DFT results

Task: estimate the r2SCAN with HSE06 band edges result for In at the Ge position (In_Ge) in Al6Ge5 (R-3c) (Wyckoff 12c, x = 0, y = 0, z = 0.14, in the chemical potential limit that most favors the defect).
Answer: formation energy ΔEf with the Fermi level at the center of the bandgap 0.91 eV

Q: What does r2SCAN with HSE06 band edges give for a vacant Ge site (Va_Ge) in MgGeN2 (Cm) (2a site at x = 0.75, y = 0, z = 0.27, in equilibrium with the competing phases the host would decompose into) (remark: further charges may be stable)?
A: The formation energy ΔEf with the Fermi level at the center of the bandgap is 6.57 eV.

Task: estimate the r2SCAN with HSE06 band edges result for N on O's site in Mg6GeO8 (Fm-3m) (site 24e at 0.23 0 0, in the growth that favours it most).
Answer: formation energy ΔEf with the Fermi level at the center of the bandgap 3.30 eV

Q: What does r2SCAN with HSE06 band edges give for the H interstitial (H_i) in Ga3CuAs2Se2 (P-4m2) (growth conditions giving the lowest defect formation energy)?
A: The formation energy ΔEf with the Fermi level at the center of the bandgap is 1.73 eV.

Task: estimate the r2SCAN with HSE06 band edges result for F at the O position (F_O) in TaInBa2O6 (Fm-3m) (growth conditions giving the lowest defect formation energy) (remark: further charges may be stable).
Answer: formation energy ΔEf with the Fermi level at the center of the bandgap 0.43 eV

Q: What does r2SCAN with HSE06 band edges give for antisite Ge on the As sublattice (Ge_As) in GeAs2O4 (P21/c) (4e site at (0.27, 0.59, 0.71), most favorable growth conditions for the defect) (remark: further charges may be stable)?
A: The formation energy ΔEf with the Fermi level at the center of the bandgap is 0.55 eV.

Task: estimate the r2SCAN with HSE06 band edges result for Cr at the Li position (Cr_Li) in Li3BS3 (Pnma) (defect on 8d at 0.17, 0.51, 0.6, under the growth conditions where it forms most easily) (remark: further charges may be stable).
Answer: formation energy ΔEf with the Fermi level at the center of the bandgap 2.10 eV

Q: What does r2SCAN with HSE06 band edges give for La at the Bi position (La_Bi) in Bi2Se3O9 (P21/c) (4e site at (0.15, 0.14, 0.34), most favorable growth conditions for the defect) (remark: further charges may be stable)?
A: The formation energy ΔEf with the Fermi level at the center of the bandgap is 0.11 eV.

Task: estimate the r2SCAN with HSE06 band edges result for a Ca self-interstitial (Ca_i) in Pt3Ca2O8 (R-3m) (chemical potentials set by the host's decomposition products) (remark: further charges may be stable).
Answer: formation energy ΔEf with the Fermi level at the center of the bandgap 4.19 eV

Task: estimate the r2SCAN with HSE06 band edges result for an Al self-interstitial (Al_i) in beta-Al2Ca3N4 (growth conditions giving the lowest defect formation energy).
Answer: formation energy ΔEf with the Fermi level at the center of the bandgap 3.24 eV

Q: What does r2SCAN+rVV10 with HSE06 band edges give for O at the P position (O_P) in BaP4Te2 (Pnma) (Wyckoff 4c, x = 0.1, y = 0.25, z = 0.67, in the chemical potential limit that most favors the defect) (remark: further charges may be stable)?
A: The formation energy ΔEf with the Fermi level at the center of the bandgap is 2.03 eV.

Q: What does r2SCAN with HSE06 band edges give for the H interstitial (H_i) in BiBa2O4 (P1) (growth conditions giving the lowest defect formation energy) (remark: further charges may be stable)?
A: The formation energy ΔEf with the Fermi level at the center of the bandgap is 0.83 eV.

Q: What does r2SCAN+rVV10 with HSE06 band edges give for antisite F on the O sublattice (F_O) in SnPO3F (P21/c) (4e site at (0.24, 0.58, 0.98), most favorable growth conditions for the defect)?
A: The formation energy ΔEf with the Fermi level at the center of the bandgap is 0.75 eV.

Q: What does r2SCAN with HSE06 band edges give for Al at the Mg position (Al_Mg) in fluoborite (Mg3BO3F3) (growth conditions giving the lowest defect formation energy)?
A: The formation energy ΔEf with the Fermi level at the center of the bandgap is -0.13 eV.

Task: estimate the r2SCAN+rVV10 with HSE06 band edges result for Sb at the Sn position (Sb_Sn) in SnSiSe3 (P21/c) (growth conditions giving the lowest defect formation energy) (remark: further charges may be stable).
Answer: formation energy ΔEf with the Fermi level at the center of the bandgap 0.62 eV

Q: What does r2SCAN with HSE06 band edges give for In at the Si position (In_Si) in Os2Si3 (Pbcn) (defect on 8d at 0.13, 0.4, 0.4, under the growth conditions where it forms most easily)?
A: The formation energy ΔEf with the Fermi level at the center of the bandgap is 1.19 eV.

Task: estimate the r2SCAN+rVV10 with HSE06 band edges result for a vacant La site (Va_La) in half-Heusler BiPdLa (growth conditions giving the lowest defect formation energy).
Answer: formation energy ΔEf with the Fermi level at the center of the bandgap 2.13 eV

Q: What does r2SCAN+rVV10 with HSE06 band edges give for Al on Cu's site in CuHg2AlSe4 (I-4) (in the growth that favours it most) (remark: further charges may be stable)?
A: The formation energy ΔEf with the Fermi level at the center of the bandgap is 0.12 eV.

Task: estimate the r2SCAN+rVV10 with HSE06 band edges result for antisite Se on the W sublattice (Se_W) in 3R-WSe2 (R3m) (growth conditions giving the lowest defect formation energy).
Answer: formation energy ΔEf with the Fermi level at the center of the bandgap 2.89 eV

Q: What does r2SCAN+rVV10 with HSE06 band edges give for F at the Te position (F_Te) in Ga2Te5 (Cmc21) (4a site at x = 0, y = 0.14, z = 0.57, growth conditions giving the lowest defect formation energy)?
A: The formation energy ΔEf with the Fermi level at the center of the bandgap is 1.15 eV.

Task: estimate the r2SCAN with HSE06 band edges result for F at the S position (F_S) in β-In2S3 (lattice site 16h, frac. coords 0 0.01 0.08, in the growth limit where the defect forms most readily) (remark: further charges may be stable).
Answer: formation energy ΔEf with the Fermi level at the center of the bandgap -0.51 eV

Task: estimate the r2SCAN+rVV10 with HSE06 band edges result for antisite Te on the Zn sublattice (Te_Zn) in Zn4TeSe3 (P-43m) (growth conditions giving the lowest defect formation energy).
Answer: formation energy ΔEf with the Fermi level at the center of the bandgap 2.25 eV

Q: What does r2SCAN+rVV10 with HSE06 band edges give for Cu vacancy in BiCuO2 (P21/m) (in the growth that favours it most)?
A: The formation energy ΔEf with the Fermi level at the center of the bandgap is 0.95 eV.

Q: What does r2SCAN with HSE06 band edges give for a vacant Y site (Va_Y) in CuYSe2 (P2/m) (1a site at x = 0, y = 0, z = 0, growth conditions giving the lowest defect formation energy)?
A: The formation energy ΔEf with the Fermi level at the center of the bandgap is 0.98 eV.